Computed values

Gd2AsO2 [I4/mmm] | PBEsol | C13: 36.01 GPa | C33: 131.0 GPa | C44: 15.87 GPa | maximum local spin moment: 6.829 μ_B | Voigt-Reuss-Hill Poisson ratio ν$_{VRH}$: 0.316 | speed of sound (longitudinal, polycrystalline): 3.958 km/s
HfPt2Ni [I4/mmm] | HSE06 | C13: 180.7 GPa | C33: 344.9 GPa | C44: 115.6 GPa | Voigt-Reuss-Hill Poisson ratio ν$_{VRH}$: 0.309 | speed of sound (longitudinal, polycrystalline): 4.576 km/s | transverse sound velocity v$_{t}$ of the polycrystalline aggregate: 2.405 km/s
tetragonal Br2 Cl4 Cs2 Te1 [I4/mmm] | HISS | C13: 5.89 GPa | C33: 13.58 GPa | C44: 5.54 GPa | Voigt-Reuss-Hill Poisson ratio ν$_{VRH}$: 0.259 | speed of sound (longitudinal, polycrystalline): 2.063 km/s | transverse sound velocity v$_{t}$ of the polycrystalline aggregate: 1.177 km/s
tetragonal ordered YW$_{0.5}$Mo$_{0.5}$ [P4mm] | PBEsol | C13: 38.95 GPa | C33: 112.5 GPa | C44: 29.69 GPa | directionally averaged bare plasma frequency: 4.126 eV | ħω_p,ab: 4.436 eV | intraband plasma frequency ω$_{p}$ (E ∥ c): 3.421 eV
tetragonal Fe1 Ga1 Mo1 [I4mm] | PBEsol (remark: doubtful) | C13: 196.7 GPa | C33: 277.2 GPa | C44: 145.9 GPa | Voigt-Reuss-Hill Poisson ratio ν$_{VRH}$: 0.307 | speed of sound (longitudinal, polycrystalline): 6.136 km/s | transverse sound velocity v$_{t}$ of the polycrystalline aggregate: 3.237 km/s
hexagonal Ca4 Nb2 O9 [P6$_{3}$/m] | PBEsol | C13: 58.81 GPa | C33: 128.2 GPa | C44: 43.67 GPa | Voigt-Reuss-Hill Poisson ratio ν$_{VRH}$: 0.297 | speed of sound (longitudinal, polycrystalline): 6.572 km/s | transverse sound velocity v$_{t}$ of the polycrystalline aggregate: 3.533 km/s